{"formula": "K3GeSe3", "sg": "C2/m", "xc": "r²SCAN+rVV10", "CV at 50 K [J/(mol K)]": 81.2, "CV at 100 K [J/(mol K)]": 132.3, "CV at 200 K [J/(mol K)]": 161.0, "CV at 298 K [J/(mol K)]": 168.0, "CV at 600 K [J/(mol K)]": 172.9, "CV at 1000 K [J/(mol K)]": 174.3}
{"formula": "CdZnSe2", "sg": "P-4m2", "xc": "r²SCAN+rVV10", "CV at 50 K [J/(mol K)]": 38.8, "CV at 100 K [J/(mol K)]": 70.4, "CV at 200 K [J/(mol K)]": 90.4, "CV at 298 K [J/(mol K)]": 95.2, "CV at 600 K [J/(mol K)]": 98.8, "CV at 1000 K [J/(mol K)]": 99.2}
{"formula": "I2O5", "sg": "P21/c", "xc": "r²SCAN+rVV10", "CV at 50 K [J/(mol K)]": 32.2, "CV at 100 K [J/(mol K)]": 67.9, "CV at 200 K [J/(mol K)]": 112.0, "CV at 298 K [J/(mol K)]": 135.8, "CV at 600 K [J/(mol K)]": 161.7, "CV at 1000 K [J/(mol K)]": 169.4}
{"formula": "monoclinic Sc2(SeO3)2(SeO4)", "sg": "P21/c", "xc": "r²SCAN", "CV at 50 K [J/(mol K)]": 54, "CV at 100 K [J/(mol K)]": 126, "CV at 200 K [J/(mol K)]": 222, "CV at 298 K [J/(mol K)]": 274, "CV at 600 K [J/(mol K)]": 339, "CV at 1000 K [J/(mol K)]": 360}
{"formula": "trigonal BaPtRuO6", "sg": "P312", "xc": "r²SCAN", "CV at 50 K [J/(mol K)]": 37.8, "CV at 100 K [J/(mol K)]": 78.3, "CV at 200 K [J/(mol K)]": 139.5, "CV at 298 K [J/(mol K)]": 174.6, "CV at 600 K [J/(mol K)]": 208.8, "CV at 1000 K [J/(mol K)]": 218.7}
{"formula": "BiRuTe", "sg": "P21/c", "xc": "r²SCAN", "CV at 50 K [J/(mol K)]": 25.2, "CV at 100 K [J/(mol K)]": 51.9, "CV at 200 K [J/(mol K)]": 67.5, "CV at 298 K [J/(mol K)]": 71.4, "CV at 600 K [J/(mol K)]": 74.1, "CV at 1000 K [J/(mol K)]": 74.4}
{"formula": "CaRh6As4", "sg": "P-6m2", "xc": "r²SCAN", "CV at 50 K [J/(mol K)]": 70, "CV at 100 K [J/(mol K)]": 173, "CV at 200 K [J/(mol K)]": 241, "CV at 298 K [J/(mol K)]": 258, "CV at 600 K [J/(mol K)]": 271, "CV at 1000 K [J/(mol K)]": 273}
{"formula": "NiPt3Si4", "sg": "P21/m", "xc": "r²SCAN", "CV at 50 K [J/(mol K)]": 47.2, "CV at 100 K [J/(mol K)]": 103.2, "CV at 200 K [J/(mol K)]": 159.2, "CV at 298 K [J/(mol K)]": 179.2, "CV at 600 K [J/(mol K)]": 194.4, "CV at 1000 K [J/(mol K)]": 197.6}
{"formula": "tetragonal AgBiMo2O8", "sg": "I-4", "xc": "r²SCAN", "CV at 50 K [J/(mol K)]": 67, "CV at 100 K [J/(mol K)]": 128, "CV at 200 K [J/(mol K)]": 197, "CV at 298 K [J/(mol K)]": 233, "CV at 600 K [J/(mol K)]": 276, "CV at 1000 K [J/(mol K)]": 290}
{"formula": "zinc-blende ZnPo", "xc": "r²SCAN+rVV10", "CV at 50 K [J/(mol K)]": 25.4, "CV at 100 K [J/(mol K)]": 39.8, "CV at 200 K [J/(mol K)]": 47.0, "CV at 298 K [J/(mol K)]": 48.6, "CV at 600 K [J/(mol K)]": 49.6, "CV at 1000 K [J/(mol K)]": 49.8}
{"formula": "hexagonal Cs3Rh2F9", "sg": "P63/mmc", "xc": "r²SCAN", "CV at 50 K [J/(mol K)]": 111, "CV at 100 K [J/(mol K)]": 186, "CV at 200 K [J/(mol K)]": 266, "CV at 298 K [J/(mol K)]": 302, "CV at 600 K [J/(mol K)]": 336, "CV at 1000 K [J/(mol K)]": 344}
{"formula": "Ge2SbSe3", "sg": "P21/m", "xc": "r²SCAN+rVV10", "CV at 50 K [J/(mol K)]": 65.4, "CV at 100 K [J/(mol K)]": 111.0, "CV at 200 K [J/(mol K)]": 137.4, "CV at 298 K [J/(mol K)]": 144.0, "CV at 600 K [J/(mol K)]": 148.2, "CV at 1000 K [J/(mol K)]": 149.4}